DFT results

* WRuCN (space group Amm2): hybrid DFT (HSE06) unit cell volume 165.7 Å³, number of atoms in the cell 16, volume per atom 10.36 Å³
* Cd2Fe3Si (space group R-3m): mBEEF unit cell volume (hexagonal axes, Z = 3) 261.2 Å³, volume per atom 14.51 Å³
* Sn2AuNb (space group P-3): DFT (r2SCAN) unit cell volume (Z = 18) 1602 Å³
* BiF3 (bismuth trifluoride) (space group Pm-3m): DFT (r2SCAN) volume of the conventional unit cell (4 atoms) 92.76 Å³
* B2 tin telluride: DFT (r2SCAN) cell volume V (Z = 1) 58.73 Å³
* SnCaF6 (space group R-3): r2SCAN+rVV10 unit cell volume (hexagonal axes) 359.0 Å³, number of atoms in the cell 24
* ZrW2O8 (zirconium tungstate) (space group C2/c): DFT (r2SCAN) cell volume (Z = 4) 569.8 Å³
* NiCl4O4 (space group C2/m): r2SCAN+U unit cell volume (Z = 2) 346.3 Å³
* Ag14Mn2O9 (space group P3): PBE+U volume of the conventional unit cell 409.2 Å³, number of formula units Z 1, volume per atom 16.37 Å³
* GaIn2LuO6 (space group R3): MACE-MPA-0 (machine-learned potential) cell volume V (hexagonal axes) 373.4 Å³, number of atoms in the cell 30
* LaGe2NbO8 (space group I-4m2): DFT (PBEsol) unit cell volume 303.7 Å³, number of atoms in the cell 24, volume per atom 12.66 Å³
* Ni2MgY2 (space group P4/mbm): DFT (PBEsol) unit-cell volume (10 atoms) 195.3 Å³, volume per atom 19.53 Å³
* BaTiS3 (barium titanium sulfide) (space group Pm-3m): PET-MAD-S 1.6 (machine-learned potential) unit cell volume (5 atoms) 112.5 Å³, volume per atom 22.50 Å³
* ZrSi3O8 (space group P3m1): DFT-LDA unit cell volume 233.9 Å³, number of formula units Z 1
* CoCdS2 (space group Pna2_1): r2SCAN+rVV10 unit cell volume (16 atoms) 339.2 Å³
* NaAg4Ga2 (space group I4/mmm): DFT (r2SCAN) unit cell volume 254.5 Å³, number of formula units Z 2, volume per atom 18.18 Å³
* CO2 (space group P3121): DFT-LDA unit-cell volume 62.84 Å³, number of atoms in the cell 9
* YAuS2 (space group R-3m): PET-OMat-S (machine-learned potential) unit cell volume (hexagonal axes) 325.9 Å³, number of atoms in the cell 12
* Cu3TlS2 (space group C2/m): r2SCAN0 volume of the unit cell (Z = 4) 438.3 Å³, volume per atom 18.26 Å³
* Mg3TeSe2 (space group Cc): r2SCAN+rVV10 unit-cell volume (24 atoms) 679.0 Å³
* CSe2 (carbon diselenide) (space group P4_2/mnm): HSE06+D3 unit cell volume 212.2 Å³, number of formula units Z 2
* Sn2Cu3Sb2 (space group P-3m1): DFT (r2SCAN) volume of the conventional unit cell 143.5 Å³, number of formula units Z 1
* Nb3Cu2 (space group I4/mmm): DFT (PBEsol) unit cell volume (10 atoms) 152.9 Å³
* MgVGe (space group P4/nmm): PET-MAD-S 1.6 (machine-learned potential) unit cell volume (Z = 2) 101.0 Å³